Computed values

Within PBEsol on HSE06 bands + spin-orbit coupling, LiBiS2 [R-3m] is found to have an electron mobility at 300 K (mean over directions) of 66.99 cm²/(V s), an electron mobility at 300 K (in the basal plane) of 89.71 cm²/(V s), an electron mobility at 300 K (along c) of 21.55 cm²/(V s), an electron mobility at 300 K (in the strained plane, on average) of 89.71 cm²/(V s) and an electron mobility at 300 K (normal to the strained plane) of 21.55 cm²/(V s).